Calculated properties

Calculations on MnAl₂I₂Cl₆ (space group #12) with r2SCAN+U+rVV10 yield a shortest Al–Cl bond length of 2.10 angstrom, a shortest Al–I bond length of 2.54 angstrom and a shortest Mn–Cl bond length of 2.55 angstrom.